InTe (Fm-3m, #225), neutral V_In defect, In-rich limit, 32-atom supercell; DFT-LDA (remark: doubtful: it includes the strain energy of another functional's geometry); E_form: 0.85 eV
HfTi2VN4 (P4mm), neutral N vacancy (next to 4 Hf, 1 Ti and 1 V), 32-atom cell, from the pure elements; HSE06 hybrid DFT (remark: doubtful: it includes the strain energy of another functional's geometry); E_form: 3.20 eV
Sr2CrNbO6 (C2/m, #12), neutral O_i defect, 30-atom supercell, referenced to the pure elements; WC (remark: not the ground state; doubtful: it includes the strain energy of another functional's geometry); E_form: 1.38 eV
CaPtP (P213, #198), neutral O_i defect, 24-atom supercell, referenced to the pure elements; MACE-MPA-0 (machine-learned potential); E_form: -3.25 eV
ordered Cd0.6Zn0.4S0.8Te0.2 (Imm2, #44), neutral Zn_Cd defect (site 1 of 3), 30-atom supercell, referenced to the pure elements; r2SCAN+D4+SOC (remark: doubtful: it includes the strain energy of another functional's geometry); E_form: -0.10 eV
Cu3BiO4 (Pm-3n, #223), neutral V_Bi defect, 32-atom supercell, referenced to the pure elements; PET-MAD-S 1.6 (machine-learned potential); E_form: 1.86 eV
RbLiBr2 (Immm), neutral Li vacancy, 40-atom cell, from the pure elements; DFT-LDA (remark: doubtful: it includes the strain energy of another functional's geometry); E_form: 4.31 eV
Mg14InSn (P4/mmm, #123), neutral Mg_i defect, 32-atom supercell, referenced to the pure elements; DFT (PBEsol); E_form: 1.95 eV
BaAg2GeSSe3 (P1, #1), neutral V_Se defect (site 1 of 3), 32-atom supercell, referenced to the pure elements; DFT (PBEsol); E_form: 1.53 eV
Hf6Ir5Rh (P-1), neutral Hf interstitial, 24-atom cell, from the pure elements; optB88-vdW (remark: doubtful: it includes the strain energy of another functional's geometry); E_form: 5.73 eV
Cd3BeTe4 (I-42m), neutral Be vacancy, Be-rich; r2SCAN+rVV10; E_form: 2.42 eV
HfTaW2Si2 (Fmm2, #42), neutral Ta_W defect, 36-atom supercell, referenced to the pure elements; mBEEF (remark: doubtful: it includes the strain energy of another functional's geometry); E_form: -0.79 eV
HfZr2S6 (P-3m1, #164), neutral V_S defect (next to 3 Hf, 3 S and 1 Zr), 36-atom supercell, referenced to the pure elements; r2SCAN meta-GGA; E_form: -0.79 eV
SrH2S2 (P-3m1), neutral S vacancy, 45-atom cell, from the pure elements; SCAN+rVV10 (remark: doubtful: it includes the strain energy of another functional's geometry); E_form: 2.38 eV
Al7P6As (R3m), neutral P vacancy (site 5 of 6), 56-atom cell, from the pure elements; DFT (PBEsol); E_form: 3.91 eV
Zr4NbCN4 (R3m, #160), neutral V_N defect (site 2 of 4), 30-atom supercell, referenced to the pure elements; r2SCAN+D3(BJ); E_form: 3.74 eV